GGA-PBE gives HfPtRuSi2 in No. 119 an atomic volume of 15.7 Å^3/atom.

GGA-PBEsol predicts that PbSe2Zn in No. 115 (remark: doubtful) has a static k value of 13.7.

GW (G0W0@PBE) gives AsLiMg in No. 216 a calculated lowest direct bandgap of 2.682 eV.

GGA-PBE gives the (101) surface plane of AuBa in No. 62 an E_surf of 0.44 J m⁻².

PET-OMAD-S (machine-learned potential) gives Na2Te in No. 225 a GH of 9.51 GPa, a Young's modulus E in the Hill approximation of 24.46 GPa, a C11 of 30.91 GPa, a C12 of 13.19 GPa, a C44 of 9.97 GPa and a Poisson's ratio (Hill) of 0.286.

HSE06 hybrid DFT predicts that Be2F6Mg in No. 121 has a calculated minimum direct energy gap of 9.42 eV.

GGA-PBEsol gives CsCl-type RuSi in No. 221 a density of states within about 0.2 eV of the Fermi energy of 0.144 states/eV per atom, a GH of 120.1 GPa, a Young's modulus E in the Hill approximation of 315.0 GPa, a C11 of 541.7 GPa, a C12 of 146.0 GPa and a C44 of 85.00 GPa.

r2SCANh gives AsLi3 in No. 194 a calculated minimum direct energy gap of 2.83 eV and a ρ of 2.50 g/cm^3. Experiment gives it a density of 2.42 g/cm³ (hexagonal, calculated density).

GGA-PBEsol predicts that Li2ZrF6 in C2/c (temperature: 300) has a phonon thermal conductivity κph in the best heat-conducting direction at 300 K (Boltzmann transport, PBEsol functional) of 2.28 W m⁻¹ K⁻¹, an average κL at 300 K without isotope scattering (PBEsol, phonon BTE) of 1.91 W m⁻¹ K⁻¹, a 4ph share of the total scattering rate of heat-carrying phonons in a PBEsol phonon BTE calculation at 300 K of 14 % and a phonon mean free path at 50% cumulative lattice thermal conductivity at 300 K (BTE, PBEsol) of 5.1 nm.

GGA-PBEsol predicts that CuGeNb2Ti2 in No. 22 has a calculated energy gap of 0.00 eV.

GGA-PBEsol predicts that Mg3P2 in P-3m1 has a calculated lowest direct bandgap of 1.764 eV. When Mg3P2 (Ia-3) is measured, the band gap is 1.6 eV (approximate value).

r2SCAN+rVV10 predicts that orthorhombic CaCsI3 in No. 62 has a magnetic moment per atom of 0.00 Bohr magnetons per atom.